formula	symmetry	case	theory	binding energy of the lowest direct exciton [eV]	energy of the lowest bright exciton [eV]	refractive index at 589 nm with excitons
BeHF	I212121	ε_biax = -3% in the (100) plane, all other strains zero	HSE06+BSE	1.678	6.478	1.580
K2P2SO5	Imm2	-	HSE06+BSE	2.779	4.363	1.619